PBEsol+DMFT predicts that VMn2Si (P4/mmm) (+3% biaxial strain in the (001) plane, other dimensions held) has a γ of 14.700 mJ/(mol K²).

PBEsol+DMFT gives the (101) facet of CaCo$_{2}$Sb$_{2}$ (No. 139) (thickness t = 11.8 Å) a γ of 70.15 mJ/(mol K²).

PBEsol+DMFT gives TiW$_{3}$ (No. 10) a γ of 10.004 mJ/(mol K²).

PBEsol+DMFT predicts that Rb$_{2}$NbI$_{6}$ (No. 225) has a γ of 62.757 mJ/(mol K²).

PBEsol+DMFT predicts that Ti$_{3}$PbO (No. 221) has a γ of 46.395 mJ/(mol K²).

PBEsol+DMFT predicts that the (100) facet of Co$_{5}$Cu$_{2}$ (No. 71) (thickness t = 3.7 Å) has a γ of 302.89 mJ/(mol K²).

PBEsol+DMFT predicts that Ba$_{2}$CoGa (No. 160) has a γ of 11.308 mJ/(mol K²).

PBEsol+DMFT gives C15 NbCo2 (Fd-3m) a γ of 14.019 mJ/(mol K²). Measurements on NbCo2 (Fd-3m) find a Sommerfeld coefficient of 18.9 mJ/(mol K²) (MgCu2 type).

PBEsol+DMFT gives MgNi$_{5}$P$_{2}$ (No. 71) a γ of 15.480 mJ/(mol K²).

PBEsol+DMFT predicts that alpha-Sr$_{2}$VO$_{4}$ (No. 139) has a γ of 34.580 mJ/(mol K²).

PBEsol+DMFT predicts that the (100) facet of Hf$_{4}$Fe (No. 87) (thickness t = 7.7 Å) has a γ of 19.285 mJ/(mol K²).

PBEsol+DMFT predicts that CaCuO$_{2}$ (No. 123) (uniaxial strain ∥ [100]: -2%) has a γ of 3.684 mJ/(mol K²).